DFT results

crystal	space group	theory	remark	total magnetic moment [μB per formula unit]
Sn3Ge2O10	P42/mnm	DFT (r2SCAN)	-	0.00
BaMn(CO3)2	R-3	r²SCAN+U	-	0.00
Ti2VIr2CuGa2	P-4m2	MGGAC	another spin order may be lower	2.05
Mn3ZnO4	R-3m	DFT-PBE	another spin order may be lower	14.16